HSE06 run on TiZn2 (P-62m) (remark: without LO-TO splitting) finished: top zone-centre optical mode = 265 cm^-1
r2SCAN run on AgIn2 (Fm-3m) (remark: without LO-TO splitting) finished: top zone-centre optical mode = 128 cm^-1
PET-OMat-S (machine-learned potential) run on MnFe2ZnN (P4/mmm), (110) biaxial strain, ε = -1% (remark: without LO-TO splitting) finished: top zone-centre optical mode = 599 cm^-1
r2SCAN run on lanthanum oxysulfide (P6_3/mmc) (remark: without LO-TO splitting) finished: top zone-centre optical mode = 517 cm^-1